First-principles data

crystal & space group & case & theory & remark & result \\
\hline
2H-BaNiO3 & P63/mmc & - & PBEsol & without LO-TO splitting & highest phonon wavenumber at q = 0 (without LO–TO splitting) 642 cm^-1 \\
Rb2PbHfSe4 & P2/m, #10 & - & HSE06 & - & theoretical band gap E_g 1.24 eV \\
Ba8NSe3S3 & R-3m & - & r2SCAN+rVV10 & - & elastic constant C11 67.5 GPa; elastic constant C12 23.0 GPa; elastic constant C13 29.3 GPa; elastic constant C33 62.8 GPa; elastic constant C44 28.6 GPa; elastic constant C14 -9.0 GPa \\
BaAl4O7 & Pmn21, #31 & magnesium on the aluminum site (Mg_Al), site 4b at 0.25 0.18 0.47 & r2SCAN with HSE06 band edges & - & zero-phonon line for electron capture in charge state 0 4.77 eV; Franck–Condon shift for electron capture at charge 0 1.24 eV; mean phonon energy ħω for electron capture at q = 0 60 meV; classical barrier height E_b for radiationless electron capture at defect charge 0 2.51 eV; free-to-bound emission peak (radiative electron capture, initial q = 0) 3.53 eV; spectral width of the emission at room temperature (e⁻ capture, initial q = 0) 0.71 eV \\
HfZrAu2Ga2 & P-6m2, #187 & - & r²SCAN & - & Ga 4s electron count per atom (filled states) 1.2; gallium 4s band centre (filled states only, Fermi level at zero) -7.33 eV; Ga 4p electron count per atom (filled states) 2.6; gallium 4p band centre (filled states only, Fermi level at zero) -3.40 eV \\
perovskite CaHfS3 & - & at 300 K & r²SCAN & - & ω at 50% κ_ph accumulation 44 cm^-1; ω at 90% κ_ph accumulation 130 cm^-1 \\
MnGeF6 & Fm-3m, #225 & - & r2SCAN+U shifted to the HSE06 gap & - & long-wavelength refractive index 1.41; optical dielectric constant 1.98; real part of the complex refractive index at 589 nm 1.41; Abbe value 67; direct optical absorption onset E_onset at 1 μm⁻¹ 5.71 eV; theoretical onset–gap separation (E_onset − E_gap) 0.76 eV \\
Tl4Y3NpSe8 & R-3m, #166 & - & r2SCAN+rVV10 & - & barycentre of the filled part of the Np 5f band referenced to the valence band edge E_v -0.51 eV; Se 4p electron count per atom (filled states) 4.6; barycentre of the filled part of the Se 4p band referenced to the valence band edge E_v -2.80 eV \\
RbKFeO3 & P-1 & - & r2SCAN+U & - & E_above_hull 17 meV/atom; calculated density 3.89 g/cm3 \\
Mg2Rh6N & Fm-3m, #225 & - & r²SCAN & - & elastic constant C11 303 GPa; elastic constant C12 164 GPa; elastic constant C44 116 GPa \\
SrMgAsCl & R3m & - & PET-OMat-S (machine-learned potential) & - & lowest Γ-point phonon frequency excluding acoustic modes (imaginary reported as negative) 87.64 cm^-1 \\
Cu3PSe4 & P-43m, #215 & - & r²SCAN & - & reflectivity at 450 nm 34 %; reflectivity at 550 nm 35 %; reflectivity at 633 nm 34 %; reflectivity at 650 nm 34 % \\
SC16 GaAs & Pa-3, #205 & +2.25% biaxial strain in the (111) plane, other dimensions held & bond-order (force field) & - & lowest Γ-point phonon frequency excluding acoustic modes (imaginary reported as negative) 86.63 cm^-1 \\
CsAlS3 & P21/c, #14 & - & r2SCAN+rVV10 & - & calculated density 3.05 g/cm3; formation energy with respect to competing phases 21 meV/atom; crystal binding energy relative to isolated atoms 3.98 eV atom⁻¹ \\
Ge5Si3C2(010) slab & Imm2, #44 & 5.4 Å film & HSE06 & - & theoretical band gap E_g 0.00 eV \\
Y3AgAl3Ge2 & P-62m, #189 & - & r²SCAN & - & Re(ε) at 633 nm 0.30; dielectric loss factor ε″ at 633 nm wavelength 21 \\
Y3Co2Si7 & Cmmm & - & r²SCAN & - & 400–700 nm absorption cross section per volume of a sphere in water in the small-particle limit 12 μm²/μm³; 700–1350 nm absorption cross section per volume of a sphere in water in the small-particle limit 5.7 μm²/μm³ \\
LiDyS2 & R-3m, #166 & - & HSE06 & - & optical dielectric constant 5.22; refraction index 2.29; double refraction 0.185; reflectance in the transparent region below the gap 0.153; high-frequency polarizability α_∞ 11.4 Å³ per formula unit \\
Ba2MgF6 & I4/mmm, #139 & +1.5% biaxial strain in the (001) plane & r²SCAN & - & static dielectric constant ε_0 13.9 \\
CoNbTe2 & P3m1, #156 & - & r2SCAN+rVV10 & - & formation energy -0.45 eV atom⁻¹ \\
Ba4BiTe2 & I41/amd & - & r2SCAN+rVV10 & - & formation energy -1.54 eV atom⁻¹ \\
PdGe2TeS4Se & P1, #1 & on the lattice of PdPt2TeS4Se & r2SCAN+D3(BJ) & - & lowest Γ-point phonon frequency excluding acoustic modes (imaginary reported as negative) 93.91 cm^-1 \\
Ca2Pt7ZnP3 & I-4m2, #119 & - & r²SCAN & metallic, and in good metals electrons carry most of the heat & B/G ratio 3.03; longitudinal wave velocity 4.41 km s⁻¹; transverse sound velocity 2.11 km s⁻¹; mean sound velocity v_m 2.38 km s⁻¹; Debye characteristic temperature 277 K; κ_min 0.74 W/(m·K) \\
HgSnBrCl & Pm, #6 & - & r2SCAN+rVV10 & - & E_above_hull 118 meV/atom; crystal binding energy relative to isolated atoms 2.41 eV atom⁻¹; calculated density 5.88 g/cm3; SOC-corrected formation energy -0.641 eV atom⁻¹ \\